| compound | space group | theory | result |
|---|---|---|---|
| Ti5Ru6Sn | Immm | DFT-r2SCAN | ε2^inter(0.5 eV) 7.7; ε2^inter(0.75 eV) 12; ε2^inter(1 eV) 16; ε2^inter(1.25 eV) 23; ε2^inter(1.5 eV) 36; ε2^inter(2 eV) 33 |
| Tb5Tl3 | I4/mcm | DFT-r2SCAN | ε2^inter(3 eV) 9.5; ε2^inter(5 eV) 8.5 |
| Zr₅AgIn₃ | P6₃/mcm, #193 | DFT-r2SCAN | ε2^inter(0.5 eV) 50; ε2^inter(0.75 eV) 40; ε2^inter(1 eV) 35; ε2^inter(1.25 eV) 26; ε2^inter(1.5 eV) 22; ε2^inter(2 eV) 15 |
| Ti₃MnRh₂Al₃ | P-62m, #189 | DFT-r2SCAN | ε2^inter(0.5 eV) 37; ε2^inter(0.75 eV) 26; ε2^inter(1 eV) 21; ε2^inter(1.25 eV) 24; ε2^inter(1.5 eV) 24; ε2^inter(2 eV) 32 |